* SrZr4N6 (space group P2/m): r2SCANh conventional cell volume 161.8 Å³, number of formula units Z 1, volume per atom 14.71 Å³
* SrCaSn2O6 (space group Imm2): SevenNet-0+D3(BJ) (machine-learned potential) volume of the conventional unit cell 262.8 Å³, number of formula units Z 2